crystal & symmetry & system & method & remark & result \\
\hline
CsCl(110) covered by BeF$_{2}$(10$\bar{1}$1) & - & - & r2SCAN+rVV10 & - & work of separation 0.32 J/m²; shortest distance across 2.01 Å; interface dipole 0.15 eV \\
CaRh$_{2}$Si$_{2}$ & I4/mmm & neutral Rh monovacancy (VRh), Rh-rich & r2SCAN meta-GGA & - & defect formation energy 3.14 eV \\
β-cuprous iodide & P6$_{3}$mc & - & r2SCAN and r2SCAN+rVV10 & signs depend on the cell's orientation & ions' part of the Pockels coefficient (r33) -1.40 pm/V; ions' part of the Pockels coefficient (r13) 0.83 pm/V; ions' part of the Pockels coefficient (r51) 0.76 pm/V \\
TaNb3Ga2B2 & P3m1 & - & r2SCAN meta-GGA & - & colour CIELAB (L*) 73; colour CIELAB (a*) 2; colour CIELAB (b*) -2; colour CIELAB (C*) 3 \\
HfTi4S4Se6 & P3m1 & -1.2% uniaxial strain along [1-100] & optB88-vdW & - & density of states within about 0.4 eV of the Fermi level 0.340 states/eV per atom \\
antifluorite diberyllium carbide & - & - & GW (G₀W₀@r2SCAN) & - & theoretical least direct gap 5.56 eV; quasiparticle weight at valence top 0.81; quasiparticle weight at conduction bottom 0.83 \\
Ni$_{2}$PdO$_{4}$ & Cmmm & at 300 K & r2SCAN+U & - & lattice thermal conductivity 17 W/(m K); isotopically pure lattice thermal conductivity 18 W/(m K); lattice thermal conductivity in 100 nm grains 10 W/(m K); lattice thermal diffusivity 5.9 mm²/s; isochoric heat capacity 2.97 MJ/(m³ K); heat capacity weighted anharmonic linewidth percent of frequency 1.8 \\
Mg$_{4}$Ir$_{3}$Zn & I4/mmm & - & r2SCAN meta-GGA & - & interband ε2 (3 eV) 10; interband ε2 (5 eV) 6.8 \\